Computed values

WMoO5 (space group Pmma) by GGA-PBEsol → density of states within about 0.4 eV of the Fermi energy 0.459 states/eV per atom
TaMo3Se7Te (space group P3m1), point defect Br_Te, 1 in 4 by rVV10 (remark: doubtful: the cells may differ in a second way, such as a distortion that only some of them made, so their differences needn't come from the stated change) → density of states within about 0.4 eV of the Fermi energy 0.291 states/eV per atom
scandium monotelluride (space group P63/mmc), point defect Sn_Sc, 25% Sn by r²SCAN+SOC → density of states within about 0.4 eV of the Fermi energy 0.611 states/eV per atom
Ti10TaNbSb4 (space group I-42m) by GGA-PBEsol → density of states within about 0.4 eV of the Fermi energy 1.366 states/eV per atom, ΔE_mix vs. P-4m2 Ti5TaSb2 and P-4m2 Ti5NbSb2 -0.444 meV per atom
CsNiAs (space group P-1) by r2SCAN meta-GGA → density of states within about 0.4 eV of the Fermi energy 0.577 states/eV per atom
Hf2ZrNi (space group P4/mmm) by optB88-vdW → density of states within about 0.4 eV of the Fermi energy 0.941 states/eV per atom
ScPt6Al (space group P4/mmm), point defect Ag_Pt (next to 4 Al and 8 Pt), 1 in 24 by r2SCAN meta-GGA → density of states within about 0.4 eV of the Fermi energy 0.512 states/eV per atom
Ba3AlSn2O9 (space group P-3m1) by MGGAC → density of states within about 0.4 eV of the Fermi energy 0.570 states/eV per atom
Ta3NbRu2 (space group Pm) by r²SCAN+SOC → density of states within about 0.4 eV of the Fermi energy 0.770 states/eV per atom
Zr2BTe (space group P63/mmc) by r²SCAN+SOC → density of states within about 0.4 eV of the Fermi energy 0.417 states/eV per atom
MgPt8 (space group I4/mmm), point defect Cu_Pt (next to 1 Mg and 11 Pt), 1 in 24 by r²SCAN+rVV10 → density of states within about 0.4 eV of the Fermi energy 0.931 states/eV per atom
WCu4 (space group Pm), point defect Cu_W^{0} (14-fold site), 30-atom cell by HSE06 hybrid DFT → density of states within about 0.4 eV of the Fermi energy 0.401 states/eV per atom
V7Al (space group R-3m), point defect Ge_Al, 1 in 4 by vdW-DF3-opt1 → density of states within about 0.4 eV of the Fermi energy 1.324 states/eV per atom
WFe4Zn (space group F-43m), point defect V_Fe^{0}, 24-atom cell by HISS → density of states within about 0.4 eV of the Fermi energy 0.238 states/eV per atom, spin polarisation in the vicinity of the Fermi level 22.53 %, net μ_spin per cell 36.01 Bohr magnetons, largest on-site spin moment 3.175 Bohr magnetons
PtPd2Tl (space group C2/m) by r2SCAN meta-GGA → density of states within about 0.4 eV of the Fermi energy 0.767 states/eV per atom, maximum zone-centre phonon frequency ω_max of the modelled cell 175.2 cm⁻¹
L12 PdCu3 (space group Pm-3m), Ta substituting for Cu, 1 in 24 by N12 → density of states within about 0.4 eV of the Fermi energy 0.285 states/eV per atom
CaPdAu4 (space group Amm2) by r2SCAN meta-GGA → density of states within about 0.4 eV of the Fermi energy 0.273 states/eV per atom, maximum zone-centre phonon frequency ω_max of the modelled cell 202.2 cm⁻¹
Y2Pt3PdGa2 (space group P3m1), point defect Ga_i^{0}, 32-atom cell by r²SCAN+rVV10 → density of states within about 0.4 eV of the Fermi energy 0.433 states/eV per atom
VAgAu (space group Cm), 1 + 1 superlattice by r2SCAN meta-GGA → density of states within about 0.4 eV of the Fermi energy 0.556 states/eV per atom
RuRh2Pt6 (space group C2/m), point defect V_Pt^{0} (next to 6 Pt, 5 Rh and 1 Ru), 36-atom cell by GGA-PBEsol → density of states within about 0.4 eV of the Fermi energy 1.414 states/eV per atom
LaY2O4 (space group Cmcm), +1.5% biaxial strain in the (001) plane by r2SCAN meta-GGA (remark: doubtful: the average over energy may be far from the value at the Fermi level itself, and can even change the other way) → density of states within about 0.4 eV of the Fermi energy 0.249 states/eV per atom
Nb8Ru (space group I4/mmm) by r2SCAN meta-GGA → density of states within about 0.4 eV of the Fermi energy 0.966 states/eV per atom
MnAg2AuS4 (space group I-42m) by WC → density of states within about 0.4 eV of the Fermi energy 0.426 states/eV per atom, spin polarisation in the vicinity of the Fermi level 44.66 %, largest on-site spin moment 2.022 Bohr magnetons
W2IrPt (space group Pmm2), 1 + 1 superlattice by r2SCAN meta-GGA → density of states within about 0.4 eV of the Fermi energy 0.497 states/eV per atom
SrNi4In2 (space group I4/mcm) by rev-vdW-DF2 → density of states within about 0.4 eV of the Fermi energy 0.915 states/eV per atom
Zr5Zn (space group P4/mmm), point defect In_Zn, 11.1% In by HSE03 → density of states within about 0.4 eV of the Fermi energy 1.016 states/eV per atom
La4BiAs2Te (space group P2/m) by HSE06 hybrid DFT → density of states within about 0.4 eV of the Fermi energy 0.276 states/eV per atom
Au9AgIn2 (space group P4/mmm) by GGA-PBEsol → density of states within about 0.4 eV of the Fermi energy 0.315 states/eV per atom
1T-titanium diselenide, point defect Lu_Ti, 25% Lu by r²SCAN+D3(BJ) → density of states within about 0.4 eV of the Fermi energy 0.267 states/eV per atom
C15 NbCr2 (space group Fd-3m) by TM → density of states within about 0.4 eV of the Fermi energy 1.085 states/eV per atom
Ba2CuAuO4 (space group P4/mmm) by GAM → density of states within about 0.4 eV of the Fermi energy 0.882 states/eV per atom
Ca2ZnGa7 (space group P-4m2), point defect C_i^{0}, 30-atom cell by r2SCAN meta-GGA → density of states within about 0.4 eV of the Fermi energy 0.235 states/eV per atom